First-principles data

[DFT-r2SCAN] triclinic Al4 C3 Mo1 (P-1, no. 2): cell volume V (64 atoms) = 897.3 Å³, volume per atom = 14.02 Å³
[rSCAN] orthorhombic B2 Rh1 (Pmmn, no. 59): cell volume V (6 atoms) = 55.06 Å³, volume per atom = 9.177 Å³
[DFT-r2SCAN] stannite-type Cu2FeGeS4: cell volume V = 294.6 Å³, number of atoms in the cell = 16, volume per atom = 18.41 Å³
[DFT-r2SCAN] monoclinic Ag1 Cs4 Li3 Te8 Ti2 (C2, no. 5): cell volume V = 1336 Å³, number of atoms in the cell = 36
[PBE+D3(BJ)] trigonal Al4 S1 Se1 Te2 (P3, no. 143): cell volume V = 635.2 Å³, number of formula units Z = 3, volume per atom = 26.46 Å³
[r2SCAN+rVV10] trigonal C1 Sc4 (P-3m1, no. 164): cell volume V (Z = 1) = 104.2 Å³, volume per atom = 20.84 Å³
[PET-MAD-S 1.6 (machine-learned potential)] Ta3Rh5 (Amm2): cell volume V = 241.9 Å³, number of formula units Z = 2
[PET-OMAD-S (machine-learned potential)] orthorhombic Ge1 Sc4 Se3 (Pmmm, no. 47): cell volume V (8 atoms) = 158.8 Å³
[DFT-r2SCAN] tetragonal Ag4 Al2 Y1 (I4/mmm, no. 139): cell volume V = 255.8 Å³, number of atoms in the cell = 14
[DFT-r2SCAN] Cu2MnSn (Fm-3m): cell volume V = 238.4 Å³, number of atoms in the cell = 16, volume per atom = 14.90 Å³
[DFT-PBEsol] Mn3CrAl4B4 (Cm): cell volume V = 262.9 Å³, number of formula units Z = 2, volume per atom = 10.95 Å³
[optB86b-vdW] chalcopyrite lithium indium telluride: cell volume V (16 atoms) = 533.9 Å³
[Vashishta (force field)] tetragonal InP (indium phosphide) (P42/mnm, no. 136): cell volume V = 220.5 Å³, number of atoms in the cell = 8, volume per atom = 27.56 Å³
[DFT-PBE] GaPO4 (C2/m): cell volume V (Z = 4) = 251.5 Å³
[DFT-r2SCAN] orthorhombic B1 C2 V4 (Cmcm, no. 63): cell volume V = 275.0 Å³, number of formula units Z = 4, volume per atom = 9.820 Å³
[DFT-r2SCAN] VNiB (Cmcm): cell volume V (12 atoms) = 113.6 Å³
[DFT-PBEsol] orthorhombic Ba3 Ni2 O5 (Immm, no. 71): cell volume V (Z = 2) = 309.5 Å³
[PBE+U] rhombohedral B4 Co3 O12 Y1 (R32, no. 155): cell volume V (hexagonal axes, 60 atoms) = 553.8 Å³
[DFT-PBEsol] monoclinic F12 K2 Os1 Ru1 (C2, no. 5): cell volume V (Z = 2) = 598.2 Å³, volume per atom = 18.69 Å³
[rSCAN] rock-salt vanadium carbide (Fm-3m, no. 225): cell volume V (Z = 4) = 71.13 Å³, volume per atom = 8.892 Å³
[DFT-r2SCAN] trigonal BaRuO3 (barium ruthenate) (P321, no. 150): cell volume V (30 atoms) = 439.8 Å³, volume per atom = 14.66 Å³
[DFT-r2SCAN] zinc-blende magnesium selenide: cell volume V = 210.3 Å³, number of atoms in the cell = 8, volume per atom = 26.29 Å³
[r2SCAN+rVV10] Ca3Ni2Ga9 (Immm): cell volume V (Z = 2) = 487.8 Å³
[DFT-r2SCAN] barium monoferrite (BaFe2S4): cell volume V (14 atoms) = 321.4 Å³
[DFT-r2SCAN] fluorite europium(II) fluoride: cell volume V = 195.8 Å³, number of atoms in the cell = 12
[DFT-PBEsol] tetragonal Fe1 Mn1 Sb1 (P4/nmm, no. 129): cell volume V = 92.01 Å³, number of atoms in the cell = 6
[DFT-PBEsol] Zn2AlGa3Se4S4 (P222): cell volume V = 304.4 Å³, number of atoms in the cell = 14
[PET-OMat-S (machine-learned potential)] trigonal K1 Rb1 S1 Se1 (P3m1, no. 156): cell volume V (4 atoms) = 144.4 Å³
[DFT (LDA)] monoclinic S2 Se2 Sn7 Te3 (C2/m, no. 12): cell volume V = 752.8 Å³, number of formula units Z = 2
[DFT-PBE] body-centered cubic sodium: cell volume V = 74.02 Å³, number of atoms in the cell = 2, volume per atom = 37.01 Å³
[DFT-r2SCAN] orthorhombic Ag3 F8 Sn1 (C222, no. 21): cell volume V (Z = 2) = 428.2 Å³
[rVV10] monoclinic S1 Sc2 Se1 Te1 (P21/m, no. 11): cell volume V = 260.5 Å³, number of formula units Z = 2, volume per atom = 26.05 Å³